First-principles data

With r2SCAN+rVV10, we obtain for SrCaLa2Se4 (P2/m) a principal component of the electric field gradient at the strontium site of 0.32 ×10²¹ V/m², an EFG asymmetry parameter η at the Sr site of 0.94, a size of the Sr NMR quadrupolar coupling C_Q of 2.36 MHz, a maximum strontium nuclear quadrupole resonance (NQR) frequency of 0.364 MHz, a principal component of the electric field gradient at the calcium site of 0.11 ×10²¹ V/m² and an EFG asymmetry parameter η at the Ca site of 0.14.

With r2SCAN+rVV10, we obtain for a ZrNI/GeBi2Te4 heterobilayer a binding energy between the layers of 14.3 meV Å⁻², an interlayer distance of 3.75 angstrom and an interface dipole barrier of -0.0963 eV.

With PBEsol, we obtain for the (100) surface of Ba2Pd (I41/amd) a surface formation energy of 0.38 J m-2.

Calculations on ordered Zr0.5Ti0.5O2 (C2) (+3% biaxial strain in the (001) plane) with PBEsol (remark: doubtful: two programs disagree under PBEsol) yield a mean κ_lat (T = 300 K) of 4.389 W/(m K) and an isotropic average of the lattice thermal conductivity tensor at 300 K in the absence of isotopic disorder of 4.405 W/(m K).

Calculations on Ti4C2ON (P2/m) with r2SCAN yield a spectral position of the reflectivity minimum of 490 nm and a reflectance at the dip minimum of 29 %.

Calculations on C9H14N4O4 (P21) with r2SCAN+rVV10 yield a mean atomic volume of 8.1 Å³ per atom.

Calculations on Rh2O3(II)-type Al2O3 with vdW-DF yield a calculated largest energy gap near the Fermi level of 6.046 eV and a calculated gap between the highest occupied and lowest unoccupied levels of 6.046 eV. When Al2O3 (α, corundum, R-3c) is measured, the band gap is 8.75 eV.

Calculations on Na4B2O5 (C2/c) with r2SCAN yield a square root of the per-axis mean-square displacement (MSD) of Na at 298 K of 0.115 angstrom, a square root of the per-axis mean-square displacement (MSD) of B at 298 K of 0.089 angstrom and a square root of the per-axis mean-square displacement (MSD) of O at 298 K of 0.109 angstrom.

Calculations on C12H19NO6 (P21) with r2SCAN+rVV10 yield a number of 2p electrons per carbon atom in filled states of 2.6, an occupied C 2p band centre relative to the VBM of -5.46 eV, a number of 1s electrons per hydrogen atom in filled states of 0.6, an occupied H 1s band centre relative to the VBM of -5.73 eV, a number of 2p electrons per oxygen atom in filled states of 4.5 and an occupied O 2p band centre relative to the VBM of -4.37 eV.

With r2SCAN, we obtain for neutral Ba_i in BaIrPdO6 (P312) (27-atom cell) a maximum host-atom displacement of 0.463 angstrom.

Calculations on BaPdGeSi2 (I4mm) with r2SCAN yield a mean atomic volume of 20.7 Å³ per atom.

Calculations on InAlO3 (Cmc21) with r2SCAN+D3(BJ) yield a mean atomic volume of 12.1 Å³ per atom.